formula, symmetry, functional, remark, result
La2LuAlO6, P21/c, r2SCAN, -, unit cell volume (Z = 2) 255.5 Å³; volume per atom 12.77 Å³
Sc2Zn2AlInO8, Cm, SevenNet-l3i5 (machine-learned potential), -, unit-cell volume 345.0 Å³; number of atoms in the cell 28
Mg3Pt4Ge4, Immm, r2SCAN, -, conventional cell volume (Z = 2) 380.6 Å³; volume per atom 17.30 Å³
Li2MgS2, P42/nmc, r2SCAN, -, unit cell volume 183.3 Å³; number of formula units Z 2
Sr4As2ClBr, P1, PBEsol, doubtful: it relaxed to a cell whose proportions differ from the given one's by over 8%, cell volume V 747.6 Å³; number of formula units Z 3
LiHfPtGa, F-43m, PET-OMAD-S (machine-learned potential), -, unit cell volume (Z = 4) 244.1 Å³
Hf3Nb3C4, P3m1, r2SCAN, -, volume of the conventional unit cell (Z = 1) 141.4 Å³
Lu4Ag2LiCuS8, Cm, PET-MAD-S 1.6 (machine-learned potential), -, unit cell volume (Z = 2) 677.9 Å³
NbWMo2S8, P3m1, GFN1-xTB (tight binding), -, cell volume V (Z = 1) 205.8 Å³
In2AlAs2Sb, I-4m2, HSE06, -, cell volume (Z = 2) 341.3 Å³; volume per atom 28.44 Å³
ScMo2O6, P42/mnm, HSE06, -, conventional cell volume (18 atoms) 204.5 Å³; volume per atom 11.36 Å³
Ba2LaO2(AsO4), Amm2, HSE06, -, unit cell volume (20 atoms) 347.0 Å³
TaAlGe, I4mm, r2SCAN, -, unit cell volume (Z = 2) 96.92 Å³
Sr2MoO4, P21/c, r²SCAN+U, -, volume of the conventional unit cell (14 atoms) 202.0 Å³
MgNb2O6, C2/m, r2SCAN, -, volume of the conventional unit cell (18 atoms) 223.1 Å³
BeHgZn2S4, P3m1, MACE-MPA-0 (machine-learned potential), -, conventional cell volume 161.8 Å³; number of atoms in the cell 8